First-principles data

formula & space group & theory & result \\
\hline
Li2Mg6Si3 & Immm & DFT-r2SCAN & volume of the unit cell (Z = 2) 407.9 Å³ \\
Sc2Co2Sn & P4/mbm & DFT-r2SCAN & unit-cell volume 172.3 Å³; number of atoms in the cell 10; volume per atom 17.23 Å³ \\
calcium zinc oxide (Ca₄ZnO₅) & #139 & DFT-PBE & cell volume (Z = 2) 266.7 Å³ \\
KCaSbO₄ & #60 & DFT-r2SCAN & cell volume (Z = 4) 413.6 Å³ \\
Ni₂CoSn intermetallic & #216 & DFT-PBEsol & cell volume 199.1 Å³; number of atoms in the cell 16 \\
zinc blende CuBr & - & CHGNet 0.3.0 (machine-learned potential) & unit cell volume 184.4 Å³; number of formula units Z 4 \\
LaRhCuSn₂ intermetallic & #129 & DFT-r2SCAN & unit cell volume 215.4 Å³; number of formula units Z 2; volume per atom 21.54 Å³ \\
V₉W₄ intermetallic & #166 & PET-OMat-S (machine-learned potential) & cell volume V (hexagonal axes, 39 atoms) 559.0 Å³ \\
TaWSe₃Te & #6 & BEEF-vdW & unit cell volume 144.9 Å³; number of atoms in the cell 6 \\
ordered Mg₀.₅Cd₀.₅Te & #164 & r²SCAN-L & unit cell volume 327.7 Å³; number of atoms in the cell 12 \\
Nb₄CN₃ & #166 & PET-OMAD-S (machine-learned potential) & volume of the unit cell (hexagonal axes) 256.8 Å³; number of atoms in the cell 24 \\
rubidium manganese arsenide (Rb₄Mn₇As₆) & #5 & r²SCAN+rVV10 & volume of the unit cell (34 atoms) 827.9 Å³ \\
silver vanadium fluoride (Ag₃VF₆) & #12 & r²SCAN+U & conventional cell volume 296.4 Å³; number of atoms in the cell 20; volume per atom 14.82 Å³ \\
In₄As₃Bi & #215 & DFT-HSE06 & cell volume 245.8 Å³; number of atoms in the cell 8 \\
thorium rhenium oxide (ThRe₃O₃) & #67 & DFT-r2SCAN & conventional cell volume (Z = 4) 389.2 Å³; volume per atom 13.90 Å³ \\
ordered Sn₀.₃Si₀.₇ & #8 & GFN1-xTB (tight binding) & cell volume V 492.6 Å³; number of atoms in the cell 20 \\
Cd₃HgSe₂STe & #8 & PET-MAD-S 1.6 (machine-learned potential) & conventional cell volume (16 atoms) 473.1 Å³ \\
Cd3Mg3S5Te & P3m1 & MACE-MPA-0 (machine-learned potential) & unit cell volume 314.7 Å³; number of atoms in the cell 12 \\
calcium silver selenide (CaAg₂Se₄) & #88 & PET-OMAD-S (machine-learned potential) & unit cell volume (Z = 4) 681.9 Å³ \\
MgZn₅S₂Se₂Te₂ & #1 & PET-MAD-S 1.6 (machine-learned potential) & unit cell volume (Z = 1) 287.9 Å³ \\
SbBr₃ & #148 & r²SCAN+rVV10 & volume of the unit cell (hexagonal axes, 24 atoms) 845.0 Å³ \\
LiRuGa₂ intermetallic & #225 & DFT-r2SCAN & volume of the conventional unit cell 216.2 Å³; number of atoms in the cell 16 \\
Ge₂SnSiO₈ & #47 & DFT-PBEsol & unit cell volume 117.1 Å³; number of atoms in the cell 12; volume per atom 9.762 Å³ \\
silver cobalt telluride (AgCo₂Te₄) & #227 & DFT-r2SCAN & volume of the conventional unit cell (56 atoms) 1318 Å³ \\
Sc₂NbVMg₄Sb₄ & #21 & DFT-PBEsol & unit cell volume 502.6 Å³; number of atoms in the cell 24 \\
TiFe intermetallic & #221 & PET-OMat-S (machine-learned potential) & cell volume V 25.77 Å³; number of atoms in the cell 2 \\
ScRh₃Al intermetallic & #12 & DFT-r2SCAN & volume of the unit cell (Z = 4) 290.8 Å³; volume per atom 14.54 Å³ \\
Be₂AlGaSi₂N₆ & #1 & DFT-r2SCAN & unit cell volume 110.0 Å³; number of formula units Z 1; volume per atom 9.167 Å³ \\
HfSnSi₂O₈ & #71 & LAK & volume of the conventional unit cell (Z = 2) 242.0 Å³ \\
fluorite-type SnO₂ & - & DFT-PBEsol & unit cell volume (12 atoms) 131.8 Å³ \\
NaZnVO4 & Cmcm & PET-OMat-S (machine-learned potential) & unit-cell volume 354.1 Å³; number of formula units Z 4 \\
gold aluminum silicide (AuAl₅Si₄) & #38 & DFT-r2SCAN & unit cell volume (160 atoms) 2984 Å³ \\